Simulation summary

## Zr3Sc gate electrode on a-ZrO2
r²SCAN with HSE06 band edges results
remark: a learned potential made the glass; doubtful
Schottky barrier to the valence band: 4.25 eV

## CaZnAsH (space group R-3m), neutral As-on-Zn antisite, 56-atom cell
RS-DDH results
net spin magnetic moment per cell: 1 μ_B
max. atomic spin moment ms: 0.175 μ_B

## monoclinic Pt3AuB (space group C2/m)
r²SCAN results
unscreened free-carrier plasma energy ħω_p: 6.05 eV
unscreened plasma energy (minimum over polarisation directions): 5.33 eV
lowest plasmon frequency: 21.96 eV
−ε1/ε2 at 633 nm: 0.54
αs (opaque sample): 33 %
visible light transmittance of a 10 nm film: 29 %

## monoclinic Rb2KPuF6 (space group P21/c)
r²SCAN+U results
average volume per atom: 20.8 Å³ per atom

## PdCuZnAl (space group F-43m), (110) surface, 8.4 Å film
BEEF-vdW results
remark: doubtful: it includes the strain energy of another functional's geometry
surface energy: 1.18 J/m2

## rhombohedral V6Mo (11-20) surface (space group R-3), film thickness 11.1 Å
r²SCAN+SOC results
density of states within about 0.2 eV of the Fermi energy: 1.435 states/eV per atom

## tetragonal Ba5InGa2 (space group I4/mcm)
r²SCAN results
DOS at EF: 1.00 per eV per atom

## monoclinic BaP2 (1 0 -1) surface (space group P21/c), Ba-terminated, with Ba and P beneath
r²SCAN+rVV10 results
vacuum work function: 2.86 eV

## rhombohedral Gd3YO6 (space group R-3)
r²SCAN results
√⟨u²⟩ per Cartesian component for Gd at 298 K: 0.065 Å
√⟨u²⟩ per Cartesian component for Y at 298 K: 0.066 Å
√⟨u²⟩ per Cartesian component for O at 298 K: 0.080 Å

## monoclinic Bi6S2Te7 (space group C2/m), -4.5% equibiaxial strain in (100)
HSE06+D3(BJ) results
theoretical band-gap energy: 1.06 eV

## tetragonal BaMgAgGe2 (space group I-4m2)
r²SCAN results
G: 39.4 GPa
modulus of elasticity: 95.6 GPa
Poisson ratio (ν): 0.21
ρ_calc: 5.83 g/cm³
bulk modulus B: 55.6 GPa
universal anisotropy index A^U: 0.24

## cubic MgCuAgIn (space group F-43m)
r²SCAN results
formation enthalpy: -0.10 eV atom⁻¹